With HSE06, we obtain for cesium sodium platinum arsenide (CsNaPtAs2) [Cmcm, orthorhombic] a unit cell volume (Z = 4) of 558.7 Å³.
With vdW-DF2, we obtain for intermetallic Cu2PtNiAl2 [P4mm, tetragonal] a unit cell volume (Z = 1) of 85.80 Å³ and a volume per atom of 14.30 Å³.
Calculations on Mo3Mn [Cmmm] with r2SCAN yield a unit-cell volume (8 atoms) of 120.4 Å³.
Calculations on intermetallic ZrNbZn6 [Amm2, orthorhombic] with PET-MAD-S 1.6 (machine-learned potential) yield a cell volume V (48 atoms) of 746.9 Å³.